- MgZn3Te4 in P3m1: DFT-PBEsol E_form -0.5 eV/atom
- CsZn4P3 in P4/mmm, #123: LAK E_form -0.5 eV/atom
- Ba2VO4 in Pnma, #62: r2SCAN+U E_form -3.0 eV/atom
- ordered Hf0.25Zr0.5Ti0.25N in P4mm, #99: hybrid DFT (HSE06) (remark: doubtful: it includes the strain energy of another functional's geometry) E_form -1.8 eV/atom
- YbNi2Ge2 in I4/mmm, #139: DFT (r2SCAN) E_form -0.6 eV/atom
- FeCu2Al4 in I4/mmm, #139: r2SCAN+rVV10 E_form -0.2 eV/atom
- EuAmZrVO6 in Cm, #8: r2SCAN+U E_form -3.3 eV/atom
- Rh2IrAl3 in P4/mmm, #123: rMS-RPBEl (remark: doubtful: it includes the strain energy of another functional's geometry) E_form -1.1 eV/atom
- Zr2N2S in P63/mmc: hybrid DFT (HSE06) E_form -1.9 eV/atom
- Ti2NiCu3 in Fddd, #70: DFT (r2SCAN) E_form -0.1 eV/atom
- BaSrAuAs in F-43m, #216: r2SCAN+rVV10 E_form -1.1 eV/atom
- SrEu(CN2)Br2 in Cm, #8: DFT (r2SCAN) E_form -1.6 eV/atom